We ran DFT-r2SCAN on ScHfPt4Ga2 (space group #187) (remark: metallic, and in good metals electrons carry most of the heat) and found that its K/G is 2.95, its speed of longitudinal sound waves is 4.34 km s⁻¹, its transverse sound velocity is 2.09 km s⁻¹, its average speed of sound is 2.35 km s⁻¹, its Debye temperature T_D is 272 K and its minimum lattice contribution to the thermal conductivity is 0.72 W/(m·K).

We ran r²SCAN+rVV10 on C12H19NO3 (space group #1) and found that its K/G is 3.44, its speed of longitudinal sound waves is 3.48 km s⁻¹, its transverse sound velocity is 1.59 km s⁻¹, its average speed of sound is 1.79 km s⁻¹, its Debye temperature T_D is 262 K and its minimum lattice contribution to the thermal conductivity is 0.89 W/(m·K).

When Mn2CuGe (space group #123) is calculated with DFT-r2SCAN (remark: metallic, and in good metals electrons carry most of the heat), the K/G is 1.62, the speed of longitudinal sound waves is 4.98 km s⁻¹, the transverse sound velocity is 2.89 km s⁻¹, the average speed of sound is 3.21 km s⁻¹, the Debye temperature T_D is 400 K and the minimum lattice contribution to the thermal conductivity is 1.0 W/(m·K).

We ran DFT-r2SCAN on La2Ir4ZnGe3 (space group P-4m2) (remark: metallic, and in good metals electrons carry most of the heat) and found that its K/G is 3.53, its speed of longitudinal sound waves is 4.28 km s⁻¹, its transverse sound velocity is 1.94 km s⁻¹, its average speed of sound is 2.19 km s⁻¹, its Debye temperature T_D is 246 K and its minimum lattice contribution to the thermal conductivity is 0.65 W/(m·K).

When RbPrHP3O10 (space group #2) is calculated with DFT-r2SCAN, the K/G is 1.64, the speed of longitudinal sound waves is 4.39 km s⁻¹, the transverse sound velocity is 2.55 km s⁻¹, the average speed of sound is 2.82 km s⁻¹, the Debye temperature T_D is 349 K and the minimum lattice contribution to the thermal conductivity is 0.91 W/(m·K).

We ran DFT-r2SCAN on YRh2Zn (space group P4/mmm) (remark: metallic, and in good metals electrons carry most of the heat) and found that its K/G is 2.55, its speed of longitudinal sound waves is 4.85 km s⁻¹, its transverse sound velocity is 2.46 km s⁻¹, its average speed of sound is 2.76 km s⁻¹, its Debye temperature T_D is 324 K and its minimum lattice contribution to the thermal conductivity is 0.85 W/(m·K).

When Y3RhPt2Zn2Sn (space group Amm2) is calculated with DFT-r2SCAN (remark: metallic, and in good metals electrons carry most of the heat), the K/G is 3.26, the speed of longitudinal sound waves is 4.11 km s⁻¹, the transverse sound velocity is 1.92 km s⁻¹, the average speed of sound is 2.16 km s⁻¹, the Debye temperature T_D is 236 K and the minimum lattice contribution to the thermal conductivity is 0.60 W/(m·K).

When ZnZrO3 (space group #167) is calculated with DFT-r2SCAN, the K/G is 2.39, the speed of longitudinal sound waves is 7.32 km s⁻¹, the transverse sound velocity is 3.80 km s⁻¹, the average speed of sound is 4.25 km s⁻¹, the Debye temperature T_D is 552 K and the minimum lattice contribution to the thermal conductivity is 1.6 W/(m·K).

When GdCuGa3 (space group #107) is calculated with DFT-r2SCAN (remark: metallic, and in good metals electrons carry most of the heat), the K/G is 2.13, the speed of longitudinal sound waves is 4.34 km s⁻¹, the transverse sound velocity is 2.33 km s⁻¹, the average speed of sound is 2.60 km s⁻¹, the Debye temperature T_D is 297 K and the minimum lattice contribution to the thermal conductivity is 0.74 W/(m·K).

We ran DFT-r2SCAN on Ir3B2 (space group #74) (remark: metallic, and in good metals electrons carry most of the heat) and found that its K/G is 2.89, its speed of longitudinal sound waves is 5.21 km s⁻¹, its transverse sound velocity is 2.54 km s⁻¹, its average speed of sound is 2.85 km s⁻¹, its Debye temperature T_D is 373 K and its minimum lattice contribution to the thermal conductivity is 1.1 W/(m·K).

We ran DFT-r2SCAN on ordered Y3In0.5Al0.5 (space group #123) (remark: metallic, and in good metals electrons carry most of the heat) and found that its K/G is 1.55, its speed of longitudinal sound waves is 4.29 km s⁻¹, its transverse sound velocity is 2.53 km s⁻¹, its average speed of sound is 2.80 km s⁻¹, its Debye temperature T_D is 274 K and its minimum lattice contribution to the thermal conductivity is 0.56 W/(m·K).

We ran r²SCAN+U on Ba4Bi3NiO12 (space group #229) (remark: metallic, and in good metals electrons carry most of the heat) and found that its K/G is 1.65, its speed of longitudinal sound waves is 5.33 km s⁻¹, its transverse sound velocity is 3.08 km s⁻¹, its average speed of sound is 3.42 km s⁻¹, its Debye temperature T_D is 411 K and its minimum lattice contribution to the thermal conductivity is 1.0 W/(m·K).

When InBr3 (space group C2/m) is calculated with r²SCAN+rVV10, the K/G is 1.76, the speed of longitudinal sound waves is 2.43 km s⁻¹, the transverse sound velocity is 1.38 km s⁻¹, the average speed of sound is 1.53 km s⁻¹, the Debye temperature T_D is 146 K and the minimum lattice contribution to the thermal conductivity is 0.29 W/(m·K).

When Ca3NbN3 (space group #63) is calculated with DFT-r2SCAN, the K/G is 1.79, the speed of longitudinal sound waves is 6.51 km s⁻¹, the transverse sound velocity is 3.68 km s⁻¹, the average speed of sound is 4.10 km s⁻¹, the Debye temperature T_D is 474 K and the minimum lattice contribution to the thermal conductivity is 1.2 W/(m·K).

We ran r²SCAN+rVV10 on ordered Mg0.5Cd0.5Te (space group #26) and found that its K/G is 3.14, its speed of longitudinal sound waves is 3.46 km s⁻¹, its transverse sound velocity is 1.64 km s⁻¹, its average speed of sound is 1.84 km s⁻¹, its Debye temperature T_D is 169 K and its minimum lattice contribution to the thermal conductivity is 0.36 W/(m·K).

When Ba5Ti2N6 (space group #2) is calculated with DFT-r2SCAN, the K/G is 2.03, the speed of longitudinal sound waves is 4.39 km s⁻¹, the transverse sound velocity is 2.39 km s⁻¹, the average speed of sound is 2.67 km s⁻¹, the Debye temperature T_D is 292 K and the minimum lattice contribution to the thermal conductivity is 0.69 W/(m·K).

When Ag3PdF8 (space group #166) is calculated with DFT-r2SCAN (remark: metallic, and in good metals electrons carry most of the heat), the K/G is 4.25, the speed of longitudinal sound waves is 3.97 km s⁻¹, the transverse sound velocity is 1.68 km s⁻¹, the average speed of sound is 1.90 km s⁻¹, the Debye temperature T_D is 236 K and the minimum lattice contribution to the thermal conductivity is 0.71 W/(m·K).

We ran DFT-r2SCAN on YFe2B2 (space group #139) (remark: metallic, and in good metals electrons carry most of the heat) and found that its K/G is 1.63, its speed of longitudinal sound waves is 6.45 km s⁻¹, its transverse sound velocity is 3.75 km s⁻¹, its average speed of sound is 4.16 km s⁻¹, its Debye temperature T_D is 542 K and its minimum lattice contribution to the thermal conductivity is 1.5 W/(m·K).

When Sr2MgRh4Sb3 (space group #115) is calculated with DFT-r2SCAN (remark: metallic, and in good metals electrons carry most of the heat), the K/G is 3.08, the speed of longitudinal sound waves is 4.36 km s⁻¹, the transverse sound velocity is 2.08 km s⁻¹, the average speed of sound is 2.34 km s⁻¹, the Debye temperature T_D is 250 K and the minimum lattice contribution to the thermal conductivity is 0.61 W/(m·K).

When YIrGa2 (space group #63) is calculated with DFT-r2SCAN (remark: metallic, and in good metals electrons carry most of the heat), the K/G is 2.80, the speed of longitudinal sound waves is 4.04 km s⁻¹, the transverse sound velocity is 1.99 km s⁻¹, the average speed of sound is 2.23 km s⁻¹, the Debye temperature T_D is 252 K and the minimum lattice contribution to the thermal conductivity is 0.64 W/(m·K).

We ran r²SCAN+rVV10 on C16H26Cu2N4O12 (space group #2) and found that its K/G is 2.07, its speed of longitudinal sound waves is 4.20 km s⁻¹, its transverse sound velocity is 2.27 km s⁻¹, its average speed of sound is 2.54 km s⁻¹, its Debye temperature T_D is 365 K and its minimum lattice contribution to the thermal conductivity is 1.1 W/(m·K).

When InTeS2 (space group #166) is calculated with r²SCAN+rVV10 (remark: metallic, and in good metals electrons carry most of the heat), the K/G is 6.45, the speed of longitudinal sound waves is 3.94 km s⁻¹, the transverse sound velocity is 1.41 km s⁻¹, the average speed of sound is 1.60 km s⁻¹, the Debye temperature T_D is 163 K and the minimum lattice contribution to the thermal conductivity is 0.44 W/(m·K).

When Mo2FePt (space group #123) is calculated with DFT-r2SCAN (remark: metallic, and in good metals electrons carry most of the heat), the K/G is 1.95, the speed of longitudinal sound waves is 5.60 km s⁻¹, the transverse sound velocity is 3.09 km s⁻¹, the average speed of sound is 3.44 km s⁻¹, the Debye temperature T_D is 423 K and the minimum lattice contribution to the thermal conductivity is 1.1 W/(m·K).

When Hf2Mn3Ge4 (space group #69) is calculated with DFT-r2SCAN (remark: metallic, and in good metals electrons carry most of the heat), the K/G is 1.39, the speed of longitudinal sound waves is 5.30 km s⁻¹, the transverse sound velocity is 3.21 km s⁻¹, the average speed of sound is 3.55 km s⁻¹, the Debye temperature T_D is 425 K and the minimum lattice contribution to the thermal conductivity is 1.1 W/(m·K).